First-principles data

With r²SCAN+U, we obtain for Br$_6$ClCrCu$_4$ [F$\bar{4}$3m] a volumetric mass density of 4.28 g/cm3, a ΔE vs. competing phases of 67 meV atom⁻¹ and a DOS at the Fermi level of 0.21 per eV per atom.

Calculations on Ba$_8$Co$_8$O$_{23}$ [Cm] with r²SCAN+U yield a volumetric mass density of 6.18 g/cm3 and a ΔE vs. competing phases of 20 meV atom⁻¹.

With r2SCAN, we obtain for Ir$_2$Li$_6$Sn [P6/mmm] a volumetric mass density of 7.00 g/cm3, an atomization energy per atom of 3.26 eV atom⁻¹ and a DOS at the Fermi level of 0.29 per eV per atom.

Calculations on NiMnSe2 [C2] with r2SCAN yield a volumetric mass density of 5.10 g/cm3 and an atomization energy per atom of 3.81 eV atom⁻¹.

In the lab, GeSb2Te4 (R-3m) shows a density of 6.467 g/cm³ (stable, layered, calculated from lattice parameters). With vdW-DF3-opt2, we obtain for hexagonal GST-124 a volumetric mass density of 6.34 g/cm3 and a ΔE vs. competing phases of 3 meV atom⁻¹.

Experimentally, BaTe (Fm-3m) has a density of 5.13 g/cm³ (298 K) and a cohesive energy of 707 kJ/mol, or 3.66 eV per atom (heats of formation). Calculations on rock-salt BaTe [Fm-3m] with r2SCAN yield a volumetric mass density of 4.99 g/cm3 and an atomization energy per atom of 4.27 eV atom⁻¹.

Calculations on BiCuF$_6$ [P4$_2$/m] with r2SCAN yield a volumetric mass density of 6.54 g/cm3, a ΔE vs. competing phases of 50 meV atom⁻¹ and an atomization energy per atom of 3.52 eV atom⁻¹.

With r2SCAN, we obtain for KMoSn$_3$ [Pm$\bar{3}$m] a volumetric mass density of 5.48 g/cm3, a ΔE vs. competing phases of 240 meV atom⁻¹, an atomization energy per atom of 3.17 eV atom⁻¹ and a DOS at the Fermi level of 0.54 per eV per atom.

With r2SCAN, we obtain for Li3SnSb3Te7 [R3] a volumetric mass density of 5.61 g/cm3, a ΔE vs. competing phases of 18 meV atom⁻¹ and an atomization energy per atom of 2.73 eV atom⁻¹.

With PBE, we obtain for N$_2$NaV [R$\bar{3}$m] a volumetric mass density of 4.07 g/cm3, a ΔE vs. competing phases of 184 meV atom⁻¹, an atomization energy per atom of 4.80 eV atom⁻¹ and a DOS at the Fermi level of 0.02 per eV per atom.

Calculations on Co$_{16}$Ge$_7$Hf$_6$ [Fm$\bar{3}$m] with r2SCAN yield a volumetric mass density of 11.02 g/cm3, a ΔE vs. competing phases of 22 meV atom⁻¹, an atomization energy per atom of 5.25 eV atom⁻¹ and a DOS at the Fermi level of 0.38 per eV per atom.

Calculations on GeNi$_6$Sn$_2$ [P$\bar{6}$2m] (no spin) with r2SCAN yield a volumetric mass density of 9.12 g/cm3, an atomization energy per atom of 4.37 eV atom⁻¹ and a DOS at the Fermi level of 0.29 per eV per atom.

Calculations on alpha-caesium tin iodide with optB86b-vdW yield a volumetric mass density of 4.50 g/cm3.

Calculations on AlHLiP [P3m1] with r²SCAN+rVV10 yield a volumetric mass density of 1.74 g/cm3 and an atomization energy per atom of 3.34 eV atom⁻¹.

With r2SCAN, we obtain for LaO$_6$OsTc [P312] a volumetric mass density of 7.05 g/cm3, a ΔE vs. competing phases of 15 meV atom⁻¹ and an atomization energy per atom of 6.01 eV atom⁻¹.

Experiment gives MgC2 (P42/mnm) a density of 2.07 g/cm³ (tetragonal). With r2SCAN, we obtain for magnesium dicarbide [P4$_2$/mnm] a volumetric mass density of 2.10 g/cm3 and an atomization energy per atom of 5.34 eV atom⁻¹.